First-principles data

Task: estimate the r²SCAN+SOC result for BeK$_4$P$_2$ (space group #166).
Answer: intrinsic Seebeck coefficient at 900 K with DOS scattering -832 μV K⁻¹